Within optB88-vdW, La2Rh2Sb in Immm is found to have a computed band-gap energy of 0.0 eV.
Within r2SCAN+U, CoVO4 in C2/m is found to have a principal component of the electric field gradient at the cobalt site of -1.59 ×10²¹ V/m², a η of the EFG at Co of 0.66, a Co quadrupolar coupling constant CQ (absolute value) of 16.2 MHz, a max. NQR freq. (Co) of 3.31 MHz, a principal component of the electric field gradient at the vanadium site of -2.92 ×10²¹ V/m² and a η of the EFG at V of 0.12.
Within HSE06 + spin-orbit coupling, electrons in the conduction band of zinc-blende ZnS in F-43m, no. 216 is found to have a (PF/τ)_max (300 K) of 1.8 ×10¹⁰ W/(m K² s), a (PF/τ)_max (600 K) of 5.0 ×10¹⁰ W/(m K² s) and a (PF/τ)_max (900 K) of 9.0 ×10¹⁰ W/(m K² s).
triclinic Cs2Hg2F7 in P-1, no. 2 was studied in r²SCAN, where its magnetic moment on the mercury atom equals 0.17 μB.